Li3InO3 in R-3, #148 was studied in r²SCAN+rVV10, where its cell volume (hexagonal axes) equals 417.9 Å³ and its number of formula units Z equals 6.
Within DFT-LDA, gray As in R-3m, #166 is found to have a volume of the unit cell (hexagonal axes) of 122.9 Å³, a number of atoms in the cell of 6 and a volume per atom of 20.49 Å³.
Within HSE06 hybrid DFT, MgMn3STe3 in Amm2, #38 (remark: not the ground state) is found to have a unit cell volume (16 atoms) of 483.6 Å³.
ordered In0.75Al0.25As in Cm, #8 was studied in GGA-PBEsol, where its unit cell volume (16 atoms) equals 427.8 Å³.
Li2AgAuAs4 in P1, #1 was studied in GGA-PBEsol, where its cell volume V (Z = 1) equals 156.4 Å³ and its volume per atom equals 19.55 Å³.
PtCd2Ag2 in Cm, #8 was studied in HSE06 hybrid DFT, where its unit cell volume (Z = 2) equals 179.9 Å³.
CdHg2Zn3Te6 in P3m1, #156 was studied in PET-MAD-S 1.6+D3(BJ) (machine-learned potential), where its unit-cell volume equals 375.2 Å³, its number of atoms in the cell equals 12 and its volume per atom equals 31.27 Å³.
marcasite-type RuSb2 in Pnnm, #58 was studied in PET-MAD-S 1.6 (machine-learned potential), where its volume of the unit cell equals 129.3 Å³, its number of atoms in the cell equals 6 and its volume per atom equals 21.56 Å³.